DFT results

Formula; Space group; Functional; Result
Bi2Rh2Sc7; Imm2; r²SCAN; "average net Bader charge per Sc atom 1.37 e; average net Bader charge per Rh atom -3.08 e; average net Bader charge per Bi atom -1.73 e"
Sr5Au2Bi5; C2/m; r2SCAN+rVV10; "average net Bader charge per Sr atom 1.40 e; average net Bader charge per Au atom -0.93 e; average net Bader charge per Bi atom -1.02 e"
BaIn2As2; P63/mmc; r2SCAN+rVV10; "average net Bader charge per Ba atom 1.30 e; average net Bader charge per In atom 0.56 e; average net Bader charge per As atom -1.21 e"
Y4Mg3Ir2; P2/m; r²SCAN; "average net Bader charge per Y atom 1.34 e; average net Bader charge per Mg atom 0.12 e; average net Bader charge per Ir atom -2.86 e"
GaLa4Te3; P2/c; r2SCAN+rVV10; "average net Bader charge per La atom 1.50 e; average net Bader charge per Ga atom -1.86 e; average net Bader charge per Te atom -1.38 e"
FOP; Pna21; r2SCAN+rVV10; "average net Bader charge per P atom 2.38 e; average net Bader charge per O atom -1.55 e; average net Bader charge per F atom -0.83 e"
Ca3Ni2Sn3; Cmcm; r²SCAN; "average net Bader charge per Ca atom 1.36 e; average net Bader charge per Ni atom -0.78 e; average net Bader charge per Sn atom -0.84 e"
Fe4TiV; F-43m; r²SCAN; "average net Bader charge per Ti atom 1.32 e; average net Bader charge per V atom 0.84 e; average net Bader charge per Fe atom -0.54 e"